Compound; Symmetry; measured; Theory; Remark; Result
NiAs-type nickel bismuthide; -; a = 4.078, c = 5.371 Å (NiAs type); PBEsol; -; "density 11.78 g/cm³; mean distance to the nearest neighbour 2.642 Å; lattice constant a 4.107 Å; lattice constant c 5.168 Å; mean distance from the Bi site to its 6 nearest neighbours 2.700 Å"
YSc3B4O12; R32, rhombohedral; -; r²SCAN; -; "density 3.53 g/cm³; energy above competing phases 18 meV/atom; cohesive energy 7.03 eV/atom"
VZr2N3; P-3m1, trigonal; -; PBEsol; doubtful; "density 7.146 g/cm³; mean distance to the nearest neighbour 2.180 Å; lattice constant a 3.135 Å; lattice constant c 7.518 Å; mean distance from the V site to its 6 nearest neighbours 2.122 Å"
ordered Cs0.5Rb0.5FeTe2; Cm, monoclinic; -; r2SCAN+rVV10; -; "density 4.93 g/cm³; energy above competing phases 3 meV/atom; cohesive energy 3.33 eV/atom"
Cs2SnI6; Fm-3m; -; r2SCAN+rVV10; -; "density 4.86 g/cm³; energy above competing phases -34 meV/atom; cohesive energy 2.61 eV/atom"
ordered BiIn0.5Al0.5Se3; R3m, rhombohedral; -; r2SCAN+rVV10; -; "density 6.58 g/cm³; energy above competing phases 59 meV/atom; cohesive energy 3.35 eV/atom"
Co2Y; I41/amd, tetragonal; -; r²SCAN; -; "density 6.58 g/cm³; energy above competing phases 80 meV/atom; cohesive energy 4.58 eV/atom; states at Fermi level 0.73 per eV per atom"
Al3Rh4Fe; Im-3m, cubic; -; r²SCAN; -; "density 8.59 g/cm³; energy above competing phases -6 meV/atom; cohesive energy 5.60 eV/atom; states at Fermi level 0.33 per eV per atom"
BiZr2; Pmmn, orthorhombic; -; PBE; -; "density 9.02 g/cm³; energy above competing phases -11 meV/atom; cohesive energy 5.31 eV/atom; states at Fermi level 0.83 per eV per atom"
Ti2AsTe2; R-3m, rhombohedral; -; r2SCAN+rVV10; -; "density 6.14 g/cm³; energy above competing phases -4 meV/atom; cohesive energy 4.52 eV/atom; states at Fermi level 0.45 per eV per atom"
VMnNaO4; Cmcm, orthorhombic; -; r2SCAN+U; -; "density 3.47 g/cm³; energy above competing phases 62 meV/atom"
NbSbHTe; R3m; -; PBE; -; "density 6.67 g/cm³; energy above competing phases 31 meV/atom; cohesive energy 3.83 eV/atom; states at Fermi level 0.86 per eV per atom"
mercury difluoride; P4/nmm, tetragonal; -; r2SCAN+D4; -; "density 9.89 g/cm³; energy above competing phases 28 meV/atom"
MnGdB2; Pnma, orthorhombic; -; r²SCAN; -; "density 7.73 g/cm³; cohesive energy 5.34 eV/atom; states at Fermi level 0.31 per eV per atom"
Sn3Rh4Ti2; R-3m, rhombohedral; -; r²SCAN; -; "density 9.27 g/cm³; cohesive energy 5.20 eV/atom; states at Fermi level 0.52 per eV per atom"
Ti2SnN; P63/mmc; -; r²SCAN; -; "density 6.54 g/cm³; energy above competing phases 9 meV/atom; cohesive energy 5.51 eV/atom; states at Fermi level 0.72 per eV per atom"
Lu5Pb3; P63/mcm; -; r²SCAN; -; "density 11.49 g/cm³; cohesive energy 4.35 eV/atom; states at Fermi level 0.493 per eV per atom"
IrNaCs2F6; P-3m1, trigonal; -; r2SCAN+rVV10; -; "density 5.41 g/cm³; energy above competing phases 58 meV/atom; cohesive energy 4.09 eV/atom"
BaCuP; P63/mmc; -; r²SCAN; -; "density 5.50 g/cm³; energy above competing phases -62 meV/atom; cohesive energy 3.99 eV/atom; states at Fermi level 0.11 per eV per atom"
Ru2TaTi; R-3m, rhombohedral; -; r²SCAN; -; "density 11.87 g/cm³; cohesive energy 6.91 eV/atom; states at Fermi level 0.832 per eV per atom"
Bi7O6S2F5; Cm, monoclinic; -; r2SCAN+rVV10; -; "density 8.75 g/cm³; cohesive energy 3.97 eV/atom"
ScHgCsF6; Pmmm, orthorhombic; -; r2SCAN+rVV10; -; "density 4.75 g/cm³; energy above competing phases 116 meV/atom; cohesive energy 4.30 eV/atom"
CrLaSbO6; C2, monoclinic; -; r2SCAN+U; -; "density 5.65 g/cm³; energy above competing phases 22 meV/atom"
TaFeRu2; Fm-3m; -; r²SCAN; -; "density 12.54 g/cm³; energy above competing phases -45 meV/atom; cohesive energy 6.62 eV/atom; states at Fermi level 0.24 per eV per atom"
brucite-type zinc dihydroxide; -; density = 4 g/cm³ (CdI2 type (C6), high-pressure form, powder, synthesised above 120 kbar at 400 C); rev-vdW-DF2; -; "density 4.03 g/cm³; energy above competing phases 52 meV/atom"
scheelite-type potassium tetraoxorhenate(VII); -; density = 4.68 g/cm³ (tetragonal); r2SCAN+rVV10; -; "density 4.91 g/cm³; energy above competing phases -206 meV/atom; cohesive energy 5.45 eV/atom"
Al5Mn2Th; Immm, orthorhombic; -; r²SCAN; -; "density 5.53 g/cm³; energy above competing phases 107 meV/atom; cohesive energy 4.06 eV/atom; states at Fermi level 0.47 per eV per atom"
ThGe; Cmcm, orthorhombic; ThGe (NaCl type, Fm-3m): density = 9.17 g/cm³ (X-ray); r²SCAN; -; "density 9.70 g/cm³; cohesive energy 5.71 eV/atom; states at Fermi level 0.395 per eV per atom"
Ca3SrLiC6N3; R3m, rhombohedral; -; r²SCAN; -; "density 2.90 g/cm³; cohesive energy 5.57 eV/atom"
PbNiO3; R3c; -; r2SCAN+U; -; "density 8.81 g/cm³; energy above competing phases -19 meV/atom"
LaRe4B4; P42/n; -; r²SCAN; -; "density 12.96 g/cm³; energy above competing phases 38 meV/atom; cohesive energy 6.90 eV/atom; states at Fermi level 0.47 per eV per atom"
HfU2O6; P21/m, monoclinic; -; r²SCAN; -; "density 10.82 g/cm³; cohesive energy 7.45 eV/atom"